Simulation summary

## CsCrBr3 (C2/m)
GGA-PBE results
remark: other calculations of this phase find no net moment
net magnetic moment: 4.0 μB/formula unit

## F8 O1 V2 (Cc, monoclinic)
r2SCAN+U+rVV10 results
magnetic moment per formula unit: 0.00 μB

## Ag1 F4 La1 (P21/m, monoclinic)
r²SCAN results
magnetic moment: 0.00 μB/formula unit

## Ir1 Mn3 (Pm-3n, cubic)
HSE06 results
remark: not the ground state
magnetic moment per formula unit: 13.69 μB

## LaCoO3 (R-3c)
r2SCAN+U results
net moment: 0.00 μB/formula unit

## Li1 Te6 Ti3 (P-31m, trigonal)
r2SCAN+rVV10 results
remark: the magnetic order is undecided
magnetic moment: 1.04 μB/formula unit

## Al1 Co3 Fe2 (P-3m1, trigonal)
GGA-PBE results
magnetic moment per formula unit: 9.65 μB

## Ag1 Co1 F6 Rh1 (P42nm, tetragonal)
r²SCAN results
remark: another spin order may be lower
magnetic moment: 3.00 μB/formula unit

## Mg3NiSi2 (Pmn21)
r²SCAN results
net magnetic moment per formula unit: 0.00 μB

## Nb1 Sn6 Zr11 (P-31m, trigonal)
r²SCAN results
remark: the magnetic order is undecided
net magnetic moment: 0.28 μB per formula unit

## TaNiPt2 (Pmmn)
r2SCAN+rVV10 results
net magnetic moment: 0.00 μB/formula unit

## Al4 Co1 Ni2 Pt1 (P4mm, tetragonal)
MS0 results
remark: another spin order may be lower
net magnetic moment: 0.77 μB/formula unit

## MnIr3 (P2/m)
MS1 results
total spin moment per formula unit: 0.00 μB

## As1 V1 (Cmcm, orthorhombic)
r²SCAN results
total spin moment per formula unit: 0.00 μB

## Ru1 Th2 (I4/mcm, tetragonal)
GGA-PBEsol results
total magnetic moment: 0.00 μB/formula unit

## TlAlTe2 (I-42d)
r2SCAN+rVV10 results
net moment: 0.00 μB/formula unit

## Cu2 Fe3 Ho1 (P6/mmm, hexagonal)
LDA (VWN) results
remark: another spin order may be lower
total magnetic moment per formula unit: 5.70 μB

## CaYO2(NO2) (Cm)
HSE06 results
total magnetic moment: 0.00 μB/formula unit

## Be1 Mn1 Pt2 (P4/mmm, tetragonal)
r²SCAN results
total magnetic moment: 0.00 μB per formula unit

## O6 Pb1 Sn1 V2 (Fm-3m, cubic)
AM05 results
remark: another spin order may be lower
magnetic moment: 0.59 μB per formula unit

## C4 Ti1 W3 (P-6m2, hexagonal)
LDA (VWN) results
net magnetic moment: 0.00 μB per formula unit

## Ag1 As1 F6 S16 (C2/c, monoclinic)
r2SCAN+rVV10 results
total magnetic moment: 0.00 μB per formula unit

## Br4 Eu3 S1 (Amm2, orthorhombic)
r2SCAN+rVV10 results
total magnetic moment: 21.00 μB/formula unit

## Pr3Lu3CrSbTe (Pnnm)
r²SCAN results
remark: 4f moments left out; the magnetic order is undecided
total spin moment: 0.00 μB per formula unit